When the (001) facet of thallium mercury bromide (Tl2HgBr4) (No. 12) (d_slab = 7.7 Å) is calculated with DFT-r2SCAN, the γ_surf is 0.1 J m-2.
When a neutral Sc-on-Sb antisite in Sc4SbS3 (P63/mmc) (48-atom cell, from the pure elements) is calculated with PET-OMAD-S (machine-learned potential), the defect formation energy is 2.8 eV.
We ran DFT-r2SCAN on the Y-Hf-Pd compound Y3HfPd12 (No. 123) and found that its average Bader charge of Y is 1.73 e, its average Bader charge of Hf is 1.85 e and its average Bader charge of Pd is -0.59 e.
When Ti3Fe2Ru (P4/mmm) is calculated with DFT-r2SCAN, the ρλ product along the least favorable axis is 61.6 ×10⁻¹⁶ Ω m².
We ran DFT-r2SCAN on Gd2WO6 (C2/c) and found that its 5d-projected electron count per Gd site in the occupied bands is 1.1, its barycentre of the filled part of the Gd 5d band referenced to the valence band edge Ev is -2.99 eV, its 4f-projected electron count per Gd site in the occupied bands is 7.1, its barycentre of the filled part of the Gd 4f band referenced to the valence band edge Ev is -2.47 eV, its 5d-projected electron count per W site in the occupied bands is 3.1 and its barycentre of the filled part of the W 5d band referenced to the valence band edge Ev is -4.94 eV.
We ran DFT-r2SCAN on the Mg-Ni-Rh compound Mg4NiRh (No. 123) and found that its CIE L* is 76, its CIE 1976 a* coordinate is 4, its CIELAB yellow-blue coordinate b* is -4 and its CIE 1976 a,b chroma is 6.
We ran DFT-r2SCAN on the Ca-Zr-Rh compound Ca3ZrRh4 (No. 123) and found that its plasma energy ħω_p is 4.85 eV, its RMS Fermi velocity is 6.47 ×10⁵ m/s, its figure of merit ρ0λ is 14.9 ×10⁻¹⁶ Ω m², its lowest Drude plasma frequency is 4.80 eV, its maximum Drude plasma frequency is 4.95 eV and its ρλ along the most favorable axis is 14.7 ×10⁻¹⁶ Ω m².
In the lab, HgTe (F-43m) shows a thermal conductivity of 2 W/(m K) (298 K, undoped). We ran DFT-r2SCAN on cubic HgTe (No. 216) and found that its average lattice thermal conductivity at 300 K is 1.256 W/(m K) and its average κL at 300 K (isotopically pure) is 1.259 W/(m K).
We ran DFT-r2SCAN on platinum titanium sulfide (PtTi4S8) (No. 12) and found that its CIE L* is 66, its CIE 1976 a* coordinate is 6, its CIELAB yellow-blue coordinate b* is 3 and its CIE 1976 a,b chroma is 7.
We ran DFT-r2SCAN on the Ca-Pd-Ga compound Ca2Pd4Ga5 (No. 69) and found that its ratio of absorption cross-section to particle volume for a small sphere suspended in water at wavelengths of 400 to 700 nm is 25 μm²/μm³ and its ratio of absorption cross-section to particle volume for a small sphere suspended in water at wavelengths of 700 to 1350 nm is 6.6 μm²/μm³.
When holes trapped by the film itself in a-SiNO (atomic ratio Si:N:O = 36.4:18.2:45.5) (site-averaged) is calculated with DFT-HSE06 (remark: this method failed its lab check in oxides; a learned potential made the glass; HSE06 spreads holes too much in silica), the transition level ε(+/0) measured from the VBM is 0.21 eV and the transition level ε(+/0) measured down from the CBM is 5.24 eV.
We ran r²SCAN+rVV10 on Na4KGeAs3 (No. 62) and found that its principal component of the electric field gradient at the potassium site is -0.82 ×10²¹ V/m², its potassium electric field gradient (EFG) asymmetry parameter is 0.38, its absolute value of eQV_zz/h at the potassium nucleus is 1.19 MHz, its highest zero-field quadrupole resonance frequency of the K nuclei is 0.611 MHz, its principal component of the electric field gradient at the germanium site is 13.6 ×10²¹ V/m² and its germanium electric field gradient (EFG) asymmetry parameter is 0.15.